Calculated properties

Task: estimate the r²SCAN result for tetragonal FeRuIrAl (P4mm) (remark: the magnetic order is undecided).
Answer: total spin moment 4.29 μB per formula unit

Q: What does r2SCAN+rVV10 give for cubic Ba2AuAs (Fm-3m)?
A: The magnetic moment is 0.00 μB/formula unit.

Task: estimate the r²SCAN result for hexagonal ScPt2B (P6_222).
Answer: total spin moment per formula unit 0.00 μB

Task: estimate the LAK result for orthorhombic NiCu (Pmmn) (remark: other calculations of this phase find no net moment).
Answer: total magnetic moment per formula unit 0.59 μB

Task: estimate the r²SCAN result for tetragonal SrLaNiO4 (I4mm) (remark: the magnetic order is undecided).
Answer: total spin moment per formula unit 0.00 μB

Q: What does r2SCAN+rVV10 give for monoclinic SbAs3Se6 (P2_1/m)?
A: The net magnetic moment is 0.00 μB per formula unit.

Q: What does r²SCAN give for tetragonal Rb2TlGaO4 (I-4)?
A: The net magnetic moment is 0.00 μB/formula unit.

Task: estimate the r2SCAN+rVV10 result for Eu3AsSe2 (Immm).
Answer: net magnetic moment 20.00 μB/formula unit